Q: What does r2SCAN+rVV10 give for GaGeSe (R$\bar{3}$m)?
A: The magnetic moment per formula unit is 0.00 μB.

Task: estimate the PBEsol result for Hf$_{6}$MoCo$_{5}$ (Immm) (remark: another spin order may be lower).
Answer: magnetic moment per formula unit 1.65 μB

Q: What does r2SCAN give for TaRu$_{2}$ (Immm)?
A: The magnetic moment per formula unit is 0.00 μB.

Q: What does r2SCAN give for Y$_{8}$MnSc$_{23}$O$_{48}$ (P1) (remark: the magnetic order is undecided)?
A: The magnetic moment per formula unit is 4.0 μB.

Task: estimate the r2SCAN result for V$_{9}$FeO$_{15}$F$_{5}$ (Amm2) (remark: another spin order may be lower).
Answer: magnetic moment per formula unit 17.97 μB

Q: What does r2SCAN+rVV10 give for LaIBr (P63mc)?
A: The magnetic moment per formula unit is 0.00 μB.

Task: estimate the optB88-vdW result for LaCo$_{2}$Al$_{2}$B (P4/mmm).
Answer: magnetic moment per formula unit 1.02 μB

Q: What does r2SCAN give for trirutile cobalt tantalate (remark: other calculations of this phase find no net moment)?
A: The magnetic moment per formula unit is 3.00 μB.

Task: estimate the r2SCAN result for Mg$_{2}$Nb$_{2}$O$_{7}$ (P2$_{1}$/c).
Answer: magnetic moment per formula unit 0.00 μB

Q: What does r2SCAN+D4 give for Pt$_{5}$AlI$_{2}$ (I4/mmm)?
A: The magnetic moment per formula unit is 0.00 μB.

Q: What does rev-vdW-DF2 give for MgGa$_{2}$Te$_{4}$ (I$\bar{4}$2m)?
A: The magnetic moment per formula unit is 0.00 μB.

Q: What does r2SCAN+U give for Ni$_{3}$Mn$_{2}$W(PO$_{4}$)$_{6}$ (P1)?
A: The magnetic moment per formula unit is 14.00 μB.